Simulation summary

crystal & space group & case & functional & remark & result \\
\hline
NbCuO$_{3}$ & P2$_{1}$/c & H interstitial, optimal growth conditions for forming the defect & r2SCAN with HSE06 band edges & - & E$_{f}$(q = +1, E$_{F}$ = E$_{VBM}$) -0.14 eV; E$_{f}$(q = 0, E$_{F}$ = E$_{VBM}$) 1.67 eV; E$_{f}$(q = -1, E$_{F}$ = E$_{VBM}$) 4.12 eV \\
Y$_{4}$N$_{2}$S$_{3}$ & Pnnm & vacant Y site, 4g site at (0.28, 0.16, 0), under growth conditions most favorable to the defect & r2SCAN with HSE06 band edges & - & E$_{f}$(q = +1, E$_{F}$ = E$_{VBM}$) 2.87 eV; E$_{f}$(q = 0, E$_{F}$ = E$_{VBM}$) 4.67 eV; E$_{f}$(q = -1, E$_{F}$ = E$_{VBM}$) 5.69 eV; E$_{f}$(q = -2, E$_{F}$ = E$_{VBM}$) 7.96 eV; E$_{f}$(q = -3, E$_{F}$ = E$_{VBM}$) 9.16 eV \\
Al$_{8}$SbAs$_{7}$ & F-43m & Sb-on-Al antisite, crystallographic site 16e at (0.62, 0.62, 0.62), synthesis conditions most favoring the defect & r2SCAN with HSE06 band edges & further charges may be stable & E$_{f}$(q = +2, E$_{F}$ = E$_{VBM}$) 0.67 eV; E$_{f}$(q = +1, E$_{F}$ = E$_{VBM}$) 1.18 eV; E$_{f}$(q = 0, E$_{F}$ = E$_{VBM}$) 2.20 eV \\
double perovskite TaNdSr$_{2}$O$_{6}$ & - & Li-for-Sr substitution, optimal growth conditions for forming the defect & r2SCAN with HSE06 band edges & - & E$_{f}$(q = +1, E$_{F}$ = E$_{VBM}$) 1.56 eV; E$_{f}$(q = 0, E$_{F}$ = E$_{VBM}$) 2.09 eV; E$_{f}$(q = -1, E$_{F}$ = E$_{VBM}$) 3.15 eV \\
Sc3InS6 & R3 & F on S's site, site 9b at 0.0 0.69 0.6, in the growth that favours it most & r2SCAN with HSE06 band edges & further charges may be stable & E$_{f}$(q = +1, E$_{F}$ = E$_{VBM}$) -0.79 eV \\
MgSr$_{2}$BaSi$_{2}$O$_{8}$ & P-3m1 & K-for-Ba substitution, optimal growth conditions for forming the defect & r2SCAN with HSE06 band edges & further charges may be stable & E$_{f}$(q = 0, E$_{F}$ = E$_{VBM}$) 1.12 eV; E$_{f}$(q = -1, E$_{F}$ = E$_{VBM}$) 2.44 eV \\
AgSnO(PO4) & C2/c & interstitial H, in equilibrium with the phases into which the crystal would decompose & r2SCAN with HSE06 band edges & further charges may be stable & E$_{f}$(q = +1, E$_{F}$ = E$_{VBM}$) -0.52 eV; E$_{f}$(q = -1, E$_{F}$ = E$_{VBM}$) 5.44 eV \\
Ag$_{4}$K$_{2}$S$_{3}$ & C2/m & Ag-on-K antisite, 4i site at (0.31, 0, 0.16), under the growth conditions most favorable for the defect & r2SCAN with HSE06 band edges & - & E$_{f}$(q = 0, E$_{F}$ = E$_{VBM}$) 1.06 eV \\
SnSrO$_{3}$ & Cmcm & Cl-for-O substitution, 8f position, fractional coordinates 0, 0.37, 0.55, synthesis conditions most favouring the defect & r2SCAN with HSE06 band edges & further charges may be stable & E$_{f}$(q = -1, E$_{F}$ = E$_{VBM}$) 8.39 eV \\
CdZn2Te3 & Cc & Li on Zn's site, site 4a at 0.0 0.25 0.5, in the growth that favours it most & r2SCAN+rVV10 with HSE06 band edges & - & E$_{f}$(q = 0, E$_{F}$ = E$_{VBM}$) 0.90 eV; E$_{f}$(q = -1, E$_{F}$ = E$_{VBM}$) 0.95 eV \\
HgCd2S3 & Cmc21 & S vacancy, site 4a at 0 0.17 0.62, in the growth that favours it most & r2SCAN+rVV10 with HSE06 band edges & further charges may be stable & E$_{f}$(q = +2, E$_{F}$ = E$_{VBM}$) -0.09 eV; E$_{f}$(q = 0, E$_{F}$ = E$_{VBM}$) 1.32 eV \\
AlCa$_{3}$N$_{3}$ & P2$_{1}$/c & O-for-N substitution, crystallographic site 4e at (0.34, 0.07, 0.68), synthesis conditions most favoring the defect & r2SCAN with HSE06 band edges & - & E$_{f}$(q = +1, E$_{F}$ = E$_{VBM}$) -1.13 eV \\
skippenite (Bi2TeSe2) & R-3m & N on Se's site, in the growth that favours it most & r2SCAN+rVV10 with HSE06 band edges & - & E$_{f}$(q = +3, E$_{F}$ = E$_{VBM}$) 2.79 eV; E$_{f}$(q = +2, E$_{F}$ = E$_{VBM}$) 3.36 eV; E$_{f}$(q = +1, E$_{F}$ = E$_{VBM}$) 3.46 eV; E$_{f}$(q = -1, E$_{F}$ = E$_{VBM}$) 3.53 eV \\
Cd$_{3}$MgTe$_{4}$ & Amm2 & H interstitial, optimal growth conditions for forming the defect & r2SCAN+rVV10 with HSE06 band edges & - & E$_{f}$(q = +1, E$_{F}$ = E$_{VBM}$) 1.09 eV; E$_{f}$(q = 0, E$_{F}$ = E$_{VBM}$) 2.76 eV; E$_{f}$(q = -1, E$_{F}$ = E$_{VBM}$) 3.09 eV \\
In$_{8}$Ba$_{8}$O$_{19}$ & Cm & Cl-for-O substitution, 4b lattice site, (x, y, z) = (0.28, 0.39, 0.22), growth limit where this defect forms most easily & r2SCAN with HSE06 band edges & further charges may be stable & E$_{f}$(q = -1, E$_{F}$ = E$_{VBM}$) 4.18 eV \\
high-temperature BaSiO$_{3}$ & - & Fe-for-Si substitution, optimal growth conditions for forming the defect & r2SCAN with HSE06 band edges & - & E$_{f}$(q = -1, E$_{F}$ = E$_{VBM}$) 3.90 eV; E$_{f}$(q = -2, E$_{F}$ = E$_{VBM}$) 9.01 eV; E$_{f}$(q = -3, E$_{F}$ = E$_{VBM}$) 15.23 eV \\
BiPdLa & F-43m & Sn-for-Bi substitution, optimal growth conditions for forming the defect & r2SCAN+rVV10 with HSE06 band edges & - & E$_{f}$(q = 0, E$_{F}$ = E$_{VBM}$) 0.20 eV; E$_{f}$(q = -1, E$_{F}$ = E$_{VBM}$) 0.21 eV \\
PmPr$_{2}$Cs$_{3}$S$_{6}$ & C2/m & Pr-on-Cs antisite, 2a (0, 0, 0), allowed μ$_{i}$ giving the lowest defect ΔH$_{f}$ & r2SCAN+rVV10 with HSE06 band edges & further charges may be stable & E$_{f}$(q = +2, E$_{F}$ = E$_{VBM}$) -3.10 eV; E$_{f}$(q = +1, E$_{F}$ = E$_{VBM}$) -0.65 eV \\
Sc$_{2}$SrS$_{4}$ & Pnma & Sr-on-Sc antisite, 4c site at fractional coordinates (0.06, 0.25, 0.39), growth optimized for forming this defect & r2SCAN with HSE06 band edges & further charges may be stable & E$_{f}$(q = +1, E$_{F}$ = E$_{VBM}$) 2.37 eV; E$_{f}$(q = 0, E$_{F}$ = E$_{VBM}$) 1.69 eV; E$_{f}$(q = -1, E$_{F}$ = E$_{VBM}$) 1.98 eV \\
Nb$_{3}$CuO$_{8}$ & P2$_{1}$/c & Dy-for-Cu substitution, optimal growth conditions for forming the defect & r2SCAN with HSE06 band edges & further charges may be stable & E$_{f}$(q = +2, E$_{F}$ = E$_{VBM}$) -0.03 eV; E$_{f}$(q = +1, E$_{F}$ = E$_{VBM}$) 1.44 eV \\
Ga$_{2}$Ba$_{4}$O$_{7}$ & P2$_{1}$/c & Sn-for-Ga substitution, crystallographic site 4e at (0.07, 0.07, 0.2), synthesis conditions most favoring the defect & r2SCAN with HSE06 band edges & further charges may be stable & E$_{f}$(q = +1, E$_{F}$ = E$_{VBM}$) -1.81 eV; E$_{f}$(q = -1, E$_{F}$ = E$_{VBM}$) 4.66 eV \\
orthorhombic perovskite ZrCaS$_{3}$ & - & Ca-on-Zr antisite, optimal growth conditions for forming the defect & r2SCAN with HSE06 band edges & further charges may be stable & E$_{f}$(q = 0, E$_{F}$ = E$_{VBM}$) 3.02 eV; E$_{f}$(q = -1, E$_{F}$ = E$_{VBM}$) 3.25 eV; E$_{f}$(q = -2, E$_{F}$ = E$_{VBM}$) 3.55 eV \\
Zn2WO4 & C2/c & F on O's site, site 8f at 0.15 0.29 0.68, in the growth that favours it most & r2SCAN with HSE06 band edges & further charges may be stable & E$_{f}$(q = +1, E$_{F}$ = E$_{VBM}$) 0.12 eV; E$_{f}$(q = 0, E$_{F}$ = E$_{VBM}$) 0.94 eV; E$_{f}$(q = -1, E$_{F}$ = E$_{VBM}$) 1.96 eV \\
Dy$_{2}$OS$_{2}$ & Pnma & Mn-for-Dy substitution, 4c site at fractional coordinates (0.16, 0.25, 0.76), growth optimized for forming this defect & r2SCAN with HSE06 band edges & - & E$_{f}$(q = -1, E$_{F}$ = E$_{VBM}$) 2.01 eV \\
MgB2C2 & Cmce & P on C's site, site 8f at 0 0.08 0.77, in the growth that favours it most & r2SCAN with HSE06 band edges & - & E$_{f}$(q = +1, E$_{F}$ = E$_{VBM}$) 1.36 eV; E$_{f}$(q = 0, E$_{F}$ = E$_{VBM}$) 3.13 eV; E$_{f}$(q = -1, E$_{F}$ = E$_{VBM}$) 5.47 eV \\
Mg$_{2}$Ge$_{3}$O$_{8}$ & C2/m & Al-for-Mg substitution, optimal growth conditions for forming the defect & r2SCAN with HSE06 band edges & further charges may be stable & E$_{f}$(q = +1, E$_{F}$ = E$_{VBM}$) -2.67 eV; E$_{f}$(q = -1, E$_{F}$ = E$_{VBM}$) 7.99 eV \\
paracelsian-type Ga$_{2}$SrSi$_{2}$O$_{8}$ & - & H interstitial, optimal growth conditions for forming the defect & r2SCAN with HSE06 band edges & - & E$_{f}$(q = +1, E$_{F}$ = E$_{VBM}$) -2.19 eV; E$_{f}$(q = -1, E$_{F}$ = E$_{VBM}$) 6.57 eV \\
Ta$_{2}$Cu$_{3}$Tl$_{3}$S$_{8}$ & C2 & vacant Tl site, 2a (0, 0, 0), allowed μ$_{i}$ giving the lowest defect ΔH$_{f}$ & r2SCAN+rVV10 with HSE06 band edges & - & E$_{f}$(q = 0, E$_{F}$ = E$_{VBM}$) 1.39 eV; E$_{f}$(q = -1, E$_{F}$ = E$_{VBM}$) 1.45 eV \\
chalcopyrite ZnSnP2 & I-42d & Gd on Zn's site, in the growth that favours it most & r2SCAN with HSE06 band edges & - & E$_{f}$(q = 0, E$_{F}$ = E$_{VBM}$) 2.83 eV; E$_{f}$(q = -1, E$_{F}$ = E$_{VBM}$) 4.55 eV \\
ScCuBaTe$_{2}$Se & Cmcm & Cr-for-Sc substitution, optimal growth conditions for forming the defect & r2SCAN+rVV10 with HSE06 band edges & - & E$_{f}$(q = 0, E$_{F}$ = E$_{VBM}$) 0.65 eV; E$_{f}$(q = -1, E$_{F}$ = E$_{VBM}$) 1.43 eV \\
Be$_{3}$ZnRbF$_{9}$ & P-6c2 & O-for-F substitution, 6k site at (0.42, 0.28, 0.25), growth conditions most favorable to the defect & r2SCAN with HSE06 band edges & - & E$_{f}$(q = +1, E$_{F}$ = E$_{VBM}$) 1.04 eV; E$_{f}$(q = 0, E$_{F}$ = E$_{VBM}$) 1.94 eV; E$_{f}$(q = -1, E$_{F}$ = E$_{VBM}$) 6.31 eV \\
Zn$_{8}$TeSe$_{7}$ & F-43m & Co-for-Zn substitution, crystallographic site 16e at (0.13, 0.13, 0.13), synthesis conditions most favoring the defect & r2SCAN with HSE06 band edges & - & E$_{f}$(q = 0, E$_{F}$ = E$_{VBM}$) 0.19 eV; E$_{f}$(q = -1, E$_{F}$ = E$_{VBM}$) 2.17 eV \\